Ag2GeS3 (space group #36), -3.6% [010] uniaxial strain; HSE06 hybrid DFT; longest Ag–X distance (X = first-shell neighbor) 2.597 Å; avg. transverse strain ε_T 1.337 %